Sc3Si (scandium silicide) (space group P42/n)
functional: r2SCAN
volume of the conventional unit cell: 689.9 Å³
number of atoms in the cell: 32

MnRu (space group Pmma)
functional: r2SCAN
volume of the conventional unit cell (4 atoms): 48.10 Å³
volume per atom: 12.03 Å³

rhombohedral LaOF (space group R-3m)
functional: r2SCAN+D3(BJ)
volume of the conventional unit cell (hexagonal axes): 283.5 Å³
number of atoms in the cell: 18
volume per atom: 15.75 Å³

AlB2-type Ga2Ba
functional: PBE
volume of the conventional unit cell (3 atoms): 88.38 Å³